First-principles data

TaPd2Ni (P4/mmm), -3.6% biaxial strain in the (001) plane, other dimensions held by vdW-DF2 (remark: without LO-TO splitting) → top optical phonon 235 cm⁻¹
Y4SbSe3 (I4/mmm) by r2SCAN+rVV10 → elastic constant (C11) 197 GPa, elastic constant (C12) 20.6 GPa, elastic constant (C13) 21.0 GPa, elastic constant (C33) 200 GPa, elastic constant (C44) 22.9 GPa, elastic constant (C66) 22.8 GPa